Computed values

| crystal | symmetry | functional | result |
|---|---|---|---|
| Mg2 N3 Sb1 | C2/c, no. 15 | PBEsol+SOC | calculated energy band gap 1.36 eV |
| B1 Ba1 Ir1 | P4/nmm, no. 129 | r²SCAN+rVV10 | electric field gradient asymmetry η at the barium nucleus 0.00; electric field gradient Vzz at B 0.97 ×10²¹ V/m²; electric field gradient asymmetry η at the boron nucleus 0.00 |